First-principles data

At the r2SCAN level, ZrNbCo in Fddd shows an average QTAIM atomic volume of Zr of 15.6 Å³, an average QTAIM atomic volume of Nb of 18.1 Å³ and an average QTAIM atomic volume of Co of 16.1 Å³.
According to r2SCAN, Cr2MnPt9 in P4/mmm has an average QTAIM atomic volume of Cr of 9.4 Å³, an average QTAIM atomic volume of Mn of 9.6 Å³ and an average QTAIM atomic volume of Pt of 16.7 Å³.
At the r2SCAN level, CsHg(NO3)Cl2 in P6_3/mmc shows an average QTAIM atomic volume of Cs of 36.6 Å³, an average QTAIM atomic volume of Hg of 22.7 Å³, an average QTAIM atomic volume of N of 5.8 Å³, an average QTAIM atomic volume of Cl of 29.4 Å³ and an average QTAIM atomic volume of O of 16.8 Å³.
According to r2SCAN, BaCuSi in P2_13 has an average QTAIM atomic volume of Ba of 27.4 Å³, an average QTAIM atomic volume of Cu of 19.7 Å³ and an average QTAIM atomic volume of Si of 25.3 Å³.
At the r²SCAN+rVV10 level, NpSe2Br2 in C2/m shows an average QTAIM atomic volume of Np of 19.5 Å³, an average QTAIM atomic volume of Se of 31.7 Å³ and an average QTAIM atomic volume of Br of 34.7 Å³.
According to r2SCAN, Ti3Nb2Mo3 in Immm has an average QTAIM atomic volume of Ti of 10.9 Å³, an average QTAIM atomic volume of Nb of 17.8 Å³ and an average QTAIM atomic volume of Mo of 21.1 Å³.
According to r²SCAN+rVV10, Fr2TlBr4 in I4/mmm has an average QTAIM atomic volume of Fr of 45.8 Å³, an average QTAIM atomic volume of Tl of 22.6 Å³ and an average QTAIM atomic volume of Br of 41.7 Å³.
At the r²SCAN+rVV10 level, La4PSe3 in I4/mmm shows an average QTAIM atomic volume of La of 23.1 Å³, an average QTAIM atomic volume of P of 33.2 Å³ and an average QTAIM atomic volume of Se of 32.6 Å³.
At the r2SCAN level, Zr5MoN6 in C2/m shows an average QTAIM atomic volume of Zr of 11.0 Å³, an average QTAIM atomic volume of Mo of 13.7 Å³ and an average QTAIM atomic volume of N of 12.0 Å³.
At the r2SCAN level, Fe6Co5Ir in Immm shows an average QTAIM atomic volume of Fe of 10.7 Å³, an average QTAIM atomic volume of Co of 11.9 Å³ and an average QTAIM atomic volume of Ir of 18.4 Å³.
According to r²SCAN+rVV10, AuRhBr4 in C2/c has an average QTAIM atomic volume of Au of 31.8 Å³, an average QTAIM atomic volume of Rh of 14.6 Å³ and an average QTAIM atomic volume of Br of 31.5 Å³.
According to r2SCAN, Y3Mn2N6 in I4/mmm has an average QTAIM atomic volume of Y of 12.7 Å³, an average QTAIM atomic volume of Mn of 7.7 Å³ and an average QTAIM atomic volume of N of 13.1 Å³.
At the r2SCAN level, SrCaPd2Ga2 in P-3m1 shows an average QTAIM atomic volume of Sr of 20.1 Å³, an average QTAIM atomic volume of Ca of 13.7 Å³, an average QTAIM atomic volume of Pd of 29.0 Å³ and an average QTAIM atomic volume of Ga of 22.5 Å³.
At the r2SCAN level, Sr2Pd5Ga5 in Pmmm shows an average QTAIM atomic volume of Sr of 18.1 Å³, an average QTAIM atomic volume of Pd of 20.1 Å³ and an average QTAIM atomic volume of Ga of 17.4 Å³.
According to r²SCAN+rVV10, Ba4RhAuZn2 in P-6m2 has an average QTAIM atomic volume of Ba of 47.3 Å³, an average QTAIM atomic volume of Rh of 32.0 Å³, an average QTAIM atomic volume of Au of 33.5 Å³ and an average QTAIM atomic volume of Zn of 22.7 Å³.
At the r²SCAN+U level, K3V(PO4)2 in P-3m1 shows an average QTAIM atomic volume of K of 18.1 Å³, an average QTAIM atomic volume of V of 8.0 Å³, an average QTAIM atomic volume of P of 2.7 Å³ and an average QTAIM atomic volume of O of 15.1 Å³.
According to r²SCAN+U, ScSnMoO6 in P4_2nm has an average QTAIM atomic volume of Sc of 8.4 Å³, an average QTAIM atomic volume of Sn of 10.0 Å³, an average QTAIM atomic volume of Mo of 9.4 Å³ and an average QTAIM atomic volume of O of 13.0 Å³.
At the r2SCAN level, Zr2PtIn in P4/mmm shows an average QTAIM atomic volume of Zr of 15.7 Å³, an average QTAIM atomic volume of Pt of 23.4 Å³ and an average QTAIM atomic volume of In of 25.5 Å³.
According to r2SCAN, Nb3RuIr2 in Cmmm has an average QTAIM atomic volume of Nb of 12.9 Å³, an average QTAIM atomic volume of Ru of 17.2 Å³ and an average QTAIM atomic volume of Ir of 19.6 Å³.
At the r2SCAN level, Sc2Mg2Fe in I4/mmm shows an average QTAIM atomic volume of Sc of 14.0 Å³, an average QTAIM atomic volume of Mg of 24.2 Å³ and an average QTAIM atomic volume of Fe of 26.8 Å³.
At the r²SCAN+rVV10 level, Sr2CdSnCl8 in P2/m shows an average QTAIM atomic volume of Sr of 18.8 Å³, an average QTAIM atomic volume of Cd of 16.2 Å³, an average QTAIM atomic volume of Sn of 23.0 Å³ and an average QTAIM atomic volume of Cl of 33.9 Å³.
According to r2SCAN, K2RaIrO4 in I-4m2 has an average QTAIM atomic volume of K of 18.5 Å³, an average QTAIM atomic volume of Ra of 27.2 Å³, an average QTAIM atomic volume of Ir of 20.4 Å³ and an average QTAIM atomic volume of O of 15.3 Å³.
At the r²SCAN+rVV10 level, hafnium(IV) iodide in C2/c shows an average QTAIM atomic volume of Hf of 14.3 Å³ and an average QTAIM atomic volume of I of 46.8 Å³.
At the r2SCAN level, Cu14AuZn in Amm2 shows an average QTAIM atomic volume of Cu of 11.7 Å³, an average QTAIM atomic volume of Au of 17.6 Å³ and an average QTAIM atomic volume of Zn of 11.2 Å³.
At the r2SCAN level, ordered MgSe0.8S0.2 in Immm shows an average QTAIM atomic volume of Mg of 6.0 Å³, an average QTAIM atomic volume of Se of 34.4 Å³ and an average QTAIM atomic volume of S of 31.6 Å³.
At the r²SCAN+rVV10 level, Fe2TaTe3 in P21/m shows an average QTAIM atomic volume of Fe of 13.0 Å³, an average QTAIM atomic volume of Ta of 15.4 Å³ and an average QTAIM atomic volume of Te of 33.9 Å³.
According to r²SCAN+rVV10, Cs3Au3As2 in R-3m has an average QTAIM atomic volume of Cs of 36.6 Å³, an average QTAIM atomic volume of Au of 28.5 Å³ and an average QTAIM atomic volume of As of 31.6 Å³.
At the r2SCAN level, AgAlCr4Se8 in F-43m shows an average QTAIM atomic volume of Ag of 22.2 Å³, an average QTAIM atomic volume of Al of 7.1 Å³, an average QTAIM atomic volume of Cr of 10.9 Å³ and an average QTAIM atomic volume of Se of 28.5 Å³.
According to r2SCAN, Nb4CoGe in P4/mcc has an average QTAIM atomic volume of Nb of 16.4 Å³, an average QTAIM atomic volume of Co of 14.5 Å³ and an average QTAIM atomic volume of Ge of 18.0 Å³.
At the r2SCAN level, V4C3 in Cmmm shows an average QTAIM atomic volume of V of 9.3 Å³ and an average QTAIM atomic volume of C of 10.6 Å³.
According to r2SCAN, Mg2Ga9Sn in P4/mmm has an average QTAIM atomic volume of Mg of 6.3 Å³, an average QTAIM atomic volume of Ga of 21.0 Å³ and an average QTAIM atomic volume of Sn of 23.2 Å³.
At the r2SCAN level, Ni2PdAl3 in P4/mmm shows an average QTAIM atomic volume of Ni of 18.0 Å³, an average QTAIM atomic volume of Pd of 20.9 Å³ and an average QTAIM atomic volume of Al of 6.2 Å³.